First-principles data

C8H8K2O8Zn in C2/c by r2SCAN+rVV10 => isochoric heat capacity (50 K) 86 J/(mol K), isochoric heat capacity (100 K) 170 J/(mol K), isochoric heat capacity (200 K) 256 J/(mol K), isochoric heat capacity (298 K) 321 J/(mol K), isochoric heat capacity (600 K) 464 J/(mol K), isochoric heat capacity (1000 K) 556 J/(mol K)
Ta5AuS in F-43m by DFT (r2SCAN) => vibrational entropy (50 K) 28.0 J/(mol K), vibrational entropy (100 K) 90.3 J/(mol K), vibrational entropy (200 K) 186.9 J/(mol K), vibrational entropy (298 K) 250.6 J/(mol K), vibrational entropy (600 K) 368.9 J/(mol K), vibrational entropy (1000 K) 457.8 J/(mol K)
Li8CoO6 in P63cm by r2SCAN+U => isochoric heat capacity (50 K) 14 J/(mol K), isochoric heat capacity (100 K) 70 J/(mol K), isochoric heat capacity (200 K) 195 J/(mol K), isochoric heat capacity (298 K) 267 J/(mol K), isochoric heat capacity (600 K) 342 J/(mol K), isochoric heat capacity (1000 K) 362 J/(mol K)
V5CrGa2 in No. 139 by DFT (r2SCAN) => energy above hull 74 meV/atom, cohesive energy 4.24 eV/atom, states at Fermi level 0.57 per eV per atom, unenhanced Sommerfeld coefficient 10.80 mJ/(mol K²), density 6.94 g/cm³
eta-AuSn4 in Ccce by DFT (r2SCAN) => isochoric heat capacity (50 K) 79.0 J/(mol K), isochoric heat capacity (100 K) 109.5 J/(mol K), isochoric heat capacity (200 K) 120.5 J/(mol K), isochoric heat capacity (298 K) 123.0 J/(mol K), isochoric heat capacity (600 K) 124.0 J/(mol K), isochoric heat capacity (1000 K) 124.5 J/(mol K)
Zr2CN4 in No. 164 by DFT (r2SCAN) => lowest optical phonon at the zone centre (negative if imaginary) 150.5 cm⁻¹, mean linear thermal expansion coefficient at 300 K 6.036 10⁻⁶/K, thermal expansion coefficient across the c axis at 300 K 6.569 10⁻⁶/K, thermal expansion coefficient along the c axis at 300 K 4.970 10⁻⁶/K, mean Grüneisen parameter at 300 K 1.376, heat capacity at constant pressure at 300 K 119.56 J/(mol K)
ScCo2Zn in Cmcm by PBEsol+DMFT => electronic heat capacity coefficient γ 9.868 mJ/(mol K²)
W2FePt in No. 139 by DFT (r2SCAN) => energy above hull 169 meV/atom, cohesive energy 6.57 eV/atom, states at Fermi level 0.44 per eV per atom, unenhanced Sommerfeld coefficient 4.16 mJ/(mol K²), density 17.61 g/cm³, formation energy with spin-orbit coupling 0.011 eV/atom